DFT results

Within PBEsol, ordered CsPbCl₁.₅Br₁.₅ (No. 99) is found to have a unit cell volume (10 atoms) of 383.4 Å³.
Within N12, IrCd2 (Fm-3m) is found to have a unit cell volume (12 atoms) of 252.7 Å³.
EuAg₂NiC₁₆N₁₂ (No. 6) was studied in r²SCAN+rVV10, where its cell volume (32 atoms) equals 460.2 Å³ and its volume per atom equals 14.38 Å³.
Within r2SCAN, Cu₂RuO₃ (No. 1) is found to have a unit cell volume (Z = 13) of 906.4 Å³ and a volume per atom of 11.62 Å³.
Within PBEsol, K₅AuI₄ (No. 12) is found to have a unit-cell volume of 834.3 Å³ and a number of formula units Z of 2.
Within r2SCAN, Ca₂AgZn₃Sn₄ (No. 115) is found to have a unit cell volume of 235.7 Å³ and a number of formula units Z of 1.
ordered Ga₀.₂Al₀.₈As₀.₅P₀.₅ (No. 115) was studied in HSE06, where its unit-cell volume equals 433.8 Å³, its number of atoms in the cell equals 20 and its volume per atom equals 21.69 Å³.
InGaAl₂N₃As (No. 6) was studied in PET-MAD-S 1.6 (machine-learned potential), where its cell volume V (8 atoms) equals 113.4 Å³ and its volume per atom equals 14.18 Å³.
Na2LaGdTe4 (P2/m) was studied in r²SCAN+rVV10, where its unit cell volume equals 263.1 Å³, its number of formula units Z equals 1 and its volume per atom equals 32.89 Å³.
Co3CuSe4S4 (C2/m) was studied in HSE06, where its conventional cell volume (Z = 2) equals 411.1 Å³ and its volume per atom equals 17.13 Å³.
NbP₄ (No. 15) was studied in r2SCAN, where its cell volume V (20 atoms) equals 348.6 Å³ and its volume per atom equals 17.43 Å³.
Within r²SCAN+U, TiRuIrO6 (P42nm) is found to have a unit cell volume (Z = 2) of 190.8 Å³ and a volume per atom of 10.60 Å³.
Within r2SCAN, Mo₂Cu₃Ni₃ (No. 187) is found to have a cell volume V of 97.13 Å³ and a number of atoms in the cell of 8.
Within PBE+D3(BJ), CdHgZnSe₃ (No. 156) is found to have a cell volume of 327.0 Å³ and a number of atoms in the cell of 12.
BiHf₄Zr₃O₁₆ (No. 1) was studied in r2SCAN, where its unit cell volume equals 553.9 Å³ and its number of atoms in the cell equals 48.
Within r²SCAN+rVV10, BiSc₆Se₅ (No. 12) is found to have a cell volume (Z = 2) of 508.8 Å³.